First-principles data

With WC, we obtain for galena (PbS) (Fm-3m) (+1% biaxial strain in the (111) plane) an energy relative to the unstrained cell of 1.333 meV/atom and a mean in-plane stress, positive in tension of 0.821 GPa.

Calculations on electrons in CsSbClF3 (I-42m) with r2SCAN with spin–orbit coupling yield a Seebeck coefficient at 300 K (doping 1e+18 per cm³) of -668 μV/K, a Seebeck coefficient at 300 K (doping 1e+19 per cm³) of -470 μV/K, a Seebeck coefficient at 300 K (doping 1e+20 per cm³) of -274 μV/K and a Seebeck coefficient at 300 K (doping 1e+21 per cm³) of -88 μV/K.

Calculations on YPuO5 (C2/c, No. 15) with r2SCAN yield a volume of 15.2 Å³/atom.

With r2SCAN+U, we obtain for AgCuPtO4 (Imma, No. 74) a volume of 12.2 Å³/atom.

With PET-MAD-S 1.6 (machine-learned potential), we obtain for ZrCu4Al (F-43m, No. 216) an energy of formation of -0.22 eV/atom.

With r2SCAN+rVV10, we obtain for C6H5Br3Se (C2/c, No. 15) an energy above hull of 134 meV/atom, a cohesive energy of 4.35 eV/atom and a density of 2.79 g/cm³.

Calculations on Yb2AlSbO6 (I4/m, No. 87) with r2SCAN yield a nearest neighbours (Al–O) of 1.91 Å, a nearest neighbours (Sb–O) of 2.00 Å and a nearest neighbours (Yb–O) of 2.44 Å.

With r2SCAN+rVV10 and r2SCAN, we obtain for GeO (Pmn21, No. 31) a strongest infrared line of 488 cm-1, a strongest infrared line's intensity of 581 km/mol, a total infrared intensity of 1735 km/mol and a highest polar longitudinal frequency of 705 cm-1.

Calculations on C13H14O4 (P-1, No. 2) with r2SCAN+rVV10 yield an electron mass (at 3° from c) of 26 m_e.

Calculations on K4YNp3S8 (R-3m, No. 166) with r2SCAN+rVV10 yield a nearest neighbours (Y–S) of 2.77 Å, a nearest neighbours (Np–S) of 2.81 Å and a nearest neighbours (K–S) of 3.18 Å.

With r2SCAN, we obtain for RhPtP (Pcca) an electrons per atom (filled shells, Rh 4d) of 8.2, a band centre from the Fermi level (filled shells, Rh 4d) of -3.72 eV, an electrons per atom (filled shells, Pt 5d) of 8.8, a band centre from the Fermi level (filled shells, Pt 5d) of -4.46 eV, an electrons per atom (filled shells, P 3p) of 3.4 and a band centre from the Fermi level (filled shells, P 3p) of -6.62 eV.

Calculations on Sb29Ge28Si6S37 glass with r2SCAN+rVV10 (remark: a learned potential made the glass) yield a density of 4.26 g/cm³.